* tetragonal CsRbN6 (space group I422): r²SCAN shifted to the HSE06 gap refractive index extrapolated to infinite wavelength 1.72, electronic part of the relative permittivity (ε_el) 2.95, 589 nm refractive index 1.75, long-wavelength birefringence 0.342, Δn at 589 nm 0.378, Abbe value 28